{"formula": "ordered InSe₀.₇₅S₀.₂₅", "sg": "R3m, no. 160", "case": "carriers: electrons", "xc": "HSE06 hybrid DFT", "smallest direct gap between the first and second conduction bands near the band edge (HSE06, no spin-orbit coupling, up to 5 eV) [eV]": 1.03}